{"formula": "ZnMnGe₂As₄", "sg": "P222₁", "xc": "r2SCAN", "cell volume V (16 atoms) [Å³]": 368.3}
{"formula": "double perovskite NbAlCa₂O₆", "xc": "HSE06", "unit cell volume (Z = 2) [Å³]": 220.4, "volume per atom [Å³]": 11.02}
{"formula": "Zn₂La₄O", "sg": "I4/mmm", "xc": "PBEsol", "conventional cell volume (Z = 2) [Å³]": 361.1, "volume per atom [Å³]": 25.80}
{"formula": "ordered In₀.₅Ga₀.₅P", "sg": "R-3m", "xc": "PET-OMAD-S (machine-learned potential)", "conventional cell volume (hexagonal axes, 12 atoms) [Å³]": 220.2}
{"formula": "PtHfSi", "sg": "F-43m", "xc": "LDA", "volume of the conventional unit cell (12 atoms) [Å³]": 216.2}
{"formula": "MoHfS4", "sg": "Cmmm", "xc": "PET-OMat-S (machine-learned potential)", "cell volume V (Z = 2) [Å³]": 251.1}
{"formula": "Bi₄BrCl₃", "sg": "Cm", "xc": "r2SCAN+D4", "unit cell volume [Å³]": 527.0, "number of formula units Z": 2}
{"formula": "Al₃Zn₅La₂", "sg": "P-4m2", "xc": "MACE-MPA-0 (machine-learned potential)", "conventional cell volume [Å³]": 203.5, "number of formula units Z": 1}
{"formula": "Ga₂Ag₂Pr", "sg": "I4/mmm", "xc": "PBEsol", "volume of the conventional unit cell [Å³]": 197.5, "number of atoms in the cell": 10}
{"formula": "AlGa₂InN₂As₂", "sg": "Pm", "xc": "r2SCAN+SOC", "volume of the conventional unit cell (8 atoms) [Å³]": 138.5, "volume per atom [Å³]": 17.31}
{"formula": "Ni6AlTe2", "sg": "I4mm", "xc": "r2SCAN", "unit cell volume (Z = 2) [Å³]": 257.9}
{"formula": "CuNb₆P₂", "sg": "P-62m", "xc": "AM05", "cell volume (9 atoms) [Å³]": 140.0, "volume per atom [Å³]": 15.55}
{"formula": "Sc₂SrS₃O", "sg": "Cmc2₁", "xc": "PBEsol", "unit-cell volume [Å³]": 529.7, "number of formula units Z": 4, "volume per atom [Å³]": 18.92}
{"formula": "Sn₂Rb₂H₅Br", "sg": "P4/mmm", "xc": "PBE+D3", "volume of the conventional unit cell [Å³]": 220.4, "number of formula units Z": 1}
{"formula": "ReHf₁₅Mg₁₆B₆₄", "sg": "P6/mmm", "xc": "r2SCAN", "volume of the unit cell (96 atoms) [Å³]": 937.0}
{"formula": "Heusler Pd₂LiGe", "xc": "RPBE", "conventional cell volume (Z = 4) [Å³]": 231.4}
{"formula": "Ag₃LaB₂", "sg": "P6/mmm", "xc": "r2SCAN", "unit cell volume [Å³]": 96.29, "number of formula units Z": 1}
{"formula": "AuNiMn₂Sb₂", "sg": "R3m", "xc": "PBEsol", "unit-cell volume (hexagonal axes, 18 atoms) [Å³]": 338.9, "volume per atom [Å³]": 18.83}
{"formula": "Sc₄C₂SbSe", "sg": "P-6m2", "xc": "r2SCAN", "cell volume V (Z = 1) [Å³]": 137.7}
{"formula": "FeLi₂F₄", "sg": "I4/mmm", "xc": "r2SCAN+U", "conventional cell volume (Z = 2) [Å³]": 173.6}
{"formula": "Ni3PdCu2Sn2", "sg": "Pn-3m", "xc": "r2SCAN", "cell volume V [Å³]": 219.2, "number of atoms in the cell": 16}
{"formula": "V3ZnN2", "sg": "P63/mmc", "xc": "r2SCAN", "cell volume V [Å³]": 126.9, "number of atoms in the cell": 12, "volume per atom [Å³]": 10.58}
{"formula": "CdRbAs", "sg": "Pnma", "xc": "r2SCAN+rVV10", "unit cell volume [Å³]": 322.0, "number of atoms in the cell": 12}
{"formula": "Ag", "sg": "Im-3m", "xc": "r2SCAN", "cell volume V [Å³]": 34.87, "number of atoms in the cell": 2, "volume per atom [Å³]": 17.43}
{"formula": "La2Zn3NiAl2", "sg": "P3m1", "xc": "PET-OMat-S (machine-learned potential)", "volume of the conventional unit cell [Å³]": 166.0, "number of atoms in the cell": 8, "volume per atom [Å³]": 20.75}
{"formula": "AlB2-type tantalum diboride", "sg": "P6/mmm", "xc": "WC", "unit cell volume (3 atoms) [Å³]": 27.26}
{"formula": "ThCaRb₂S₄", "sg": "P2/m", "xc": "r2SCAN+rVV10", "unit cell volume (Z = 1) [Å³]": 229.8}
{"formula": "Mo2W7", "sg": "P-3m1", "xc": "PBEsol", "volume of the conventional unit cell [Å³]": 140.4, "number of formula units Z": 1}
{"formula": "Al₂GaPAs₂", "sg": "Imm2", "xc": "TM", "volume of the conventional unit cell [Å³]": 260.7, "number of atoms in the cell": 12, "volume per atom [Å³]": 21.73}
{"formula": "Ga₂PSb", "sg": "R3m", "xc": "revPBE0+SOC", "unit cell volume (hexagonal axes) [Å³]": 594.5, "number of formula units Z": 6}
{"formula": "silver indium telluride (AgInTe₂)", "sg": "I-42d", "xc": "PBEsol", "unit cell volume (16 atoms) [Å³]": 528.0}
{"formula": "Ge₂ZrNbO₆", "sg": "Pmm2", "xc": "r2SCAN", "unit cell volume [Å³]": 136.7, "number of atoms in the cell": 10}